Q: What does GGA-PBEsol give for AuCuF6 (space group R-3, No. 148)?
A: The volume of the unit cell (hexagonal axes, 24 atoms) is 339.0 Å³ and the volume per atom is 14.12 Å³.

Task: estimate the SevenNet-l3i5 (machine-learned potential) result for Ag2Co6CuIrAl6 (space group I4mm, No. 107) (remark: doubtful: it relaxed to a cell whose proportions differ from the given one's by over 8%).
Answer: volume of the unit cell 435.6 Å³, number of formula units Z 2 and volume per atom 13.61 Å³